First-principles data

AlBa₃ (Pnma) was studied in r2SCAN, where its interstitial electron count per f.u. equals 0.27.
Sr8N4F3 (C2/m) was studied in r2SCAN, where its interstitial electron count per f.u. equals 0.43.
Cu₇Mg₆ (R-3m) was studied in r2SCAN, where its interstitial electron count per f.u. equals 0.43.
HfCd (P4/nmm) was studied in r2SCAN, where its interstitial electron count per f.u. equals 0.07.